C49-TiSi2(010)/Si(001):C_Si, interface site, 2D concentration of 1.69×10¹⁴ atoms per cm²
functional: r²SCAN
remark: another sort of site lies lower; a lone dopant may differ; an idealized interface; this method failed its lab check
Schottky barrier height change for electrons relative to the clean interface: 0.01 eV

P_Si at the A-type NiSi2/Si(111) interface, 2D concentration of 1.95×10¹⁴ atoms per cm²
functional: r²SCAN
remark: the Fermi level reaches a band edge; a lone dopant may differ; an idealized interface; this method failed its lab check
Schottky barrier height change for electrons relative to the clean interface: -0.50 eV

Si-site N at the interface of TiSi2(010) (C54 structure) with silicon (001), 2D concentration of 0.67×10¹⁴ atoms per cm²
functional: r²SCAN
remark: another sort of site lies lower; a nearly equal site gives another shift; an idealized interface; this method failed its lab check
Schottky barrier height change for electrons relative to the clean interface: 0.15 eV